When CaMgPtGa in No. 36 is calculated with DFT-r2SCAN, the real part of the dielectric constant at a wavelength of 633 nm is -9.9 and the absorptive part ε2 of the complex permittivity for 633 nm light is 11.
When MoPt in No. 51 is calculated with DFT-r2SCAN, the real part of the dielectric constant at a wavelength of 633 nm is 8.4 and the absorptive part ε2 of the complex permittivity for 633 nm light is 30.
When BaGe3 in No. 194 is calculated with DFT-r2SCAN, the real part of the dielectric constant at a wavelength of 633 nm is 5.5 and the absorptive part ε2 of the complex permittivity for 633 nm light is 8.1.
When Fe4Ir2InSi in No. 115 is calculated with DFT-r2SCAN, the real part of the dielectric constant at a wavelength of 633 nm is -2.3 and the absorptive part ε2 of the complex permittivity for 633 nm light is 24.
We ran DFT-r2SCAN on Ba2Pt6SnAs in No. 12 and found that its real part of the dielectric constant at a wavelength of 633 nm is 0.56 and its absorptive part ε2 of the complex permittivity for 633 nm light is 20.
We ran r2SCAN+rVV10 on LaSnSb2 in No. 129 and found that its real part of the dielectric constant at a wavelength of 633 nm is -4.8 and its absorptive part ε2 of the complex permittivity for 633 nm light is 17.
When BaPt3Al2 in No. 191 is calculated with DFT-r2SCAN, the real part of the dielectric constant at a wavelength of 633 nm is -11 and the absorptive part ε2 of the complex permittivity for 633 nm light is 11.
We ran DFT-r2SCAN on Ca3CuAu in No. 12 and found that its real part of the dielectric constant at a wavelength of 633 nm is -10 and its absorptive part ε2 of the complex permittivity for 633 nm light is 7.4.
When BaRh5P2 in No. 71 is calculated with DFT-r2SCAN, the real part of the dielectric constant at a wavelength of 633 nm is -1.3 and the absorptive part ε2 of the complex permittivity for 633 nm light is 22.
When Ca2Rh3PtSi4 in No. 115 is calculated with DFT-r2SCAN, the real part of the dielectric constant at a wavelength of 633 nm is -9.5 and the absorptive part ε2 of the complex permittivity for 633 nm light is 10.
We ran DFT-r2SCAN on Pd3ZnB in No. 65 and found that its real part of the dielectric constant at a wavelength of 633 nm is -0.06 and its absorptive part ε2 of the complex permittivity for 633 nm light is 20.
We ran DFT-r2SCAN on Y6Ni2Pd in No. 71 and found that its real part of the dielectric constant at a wavelength of 633 nm is -3.2 and its absorptive part ε2 of the complex permittivity for 633 nm light is 21.
When ZrPt4In in No. 63 is calculated with DFT-r2SCAN, the real part of the dielectric constant at a wavelength of 633 nm is 8.4 and the absorptive part ε2 of the complex permittivity for 633 nm light is 25.
When Ti2NbAuN in P4/mmm is calculated with DFT-r2SCAN, the real part of the dielectric constant at a wavelength of 633 nm is 2.2 and the absorptive part ε2 of the complex permittivity for 633 nm light is 28.
When YMg2Au2Ga2 in R-3m is calculated with DFT-r2SCAN, the real part of the dielectric constant at a wavelength of 633 nm is -0.71 and the absorptive part ε2 of the complex permittivity for 633 nm light is 8.1.
We ran DFT-r2SCAN on ScAsSe in No. 139 and found that its real part of the dielectric constant at a wavelength of 633 nm is 5.6 and its absorptive part ε2 of the complex permittivity for 633 nm light is 10.
When CaLa2PdPt2Sn3 in No. 38 is calculated with DFT-r2SCAN, the real part of the dielectric constant at a wavelength of 633 nm is -3.4 and the absorptive part ε2 of the complex permittivity for 633 nm light is 19.
When Zr4CuGa3 in No. 25 is calculated with DFT-r2SCAN, the real part of the dielectric constant at a wavelength of 633 nm is -0.42 and the absorptive part ε2 of the complex permittivity for 633 nm light is 11.
We ran DFT-r2SCAN on Sc8P3Te3S in R-3m and found that its real part of the dielectric constant at a wavelength of 633 nm is 5.0 and its absorptive part ε2 of the complex permittivity for 633 nm light is 8.8.
We ran DFT-r2SCAN on Mg6Ag5Sn in No. 71 and found that its real part of the dielectric constant at a wavelength of 633 nm is -24 and its absorptive part ε2 of the complex permittivity for 633 nm light is 22.
When SnTaS2 in No. 194 is calculated with DFT-r2SCAN, the real part of the dielectric constant at a wavelength of 633 nm is -2.0 and the absorptive part ε2 of the complex permittivity for 633 nm light is 9.4.
We ran DFT-r2SCAN on Ag5S2F2 in No. 12 and found that its real part of the dielectric constant at a wavelength of 633 nm is 3.5 and its absorptive part ε2 of the complex permittivity for 633 nm light is 1.7.
When Ba6IrPt2 in No. 148 is calculated with DFT-r2SCAN, the real part of the dielectric constant at a wavelength of 633 nm is 0.22 and the absorptive part ε2 of the complex permittivity for 633 nm light is 9.6.
When Sr5MgZn4 in No. 123 is calculated with DFT-r2SCAN, the real part of the dielectric constant at a wavelength of 633 nm is -6.4 and the absorptive part ε2 of the complex permittivity for 633 nm light is 12.